Computed values

compound & space group & case & method & density of states within about 0.4 eV of the Fermi level [states/eV per atom] \\
\hline
LaNiCu$_{11}$ & P-1, no. 2 & neutral copper vacancy (next to 12 Cu, 1 La and 1 Ni), 26-atom cell & HSE12s & 0.271 \\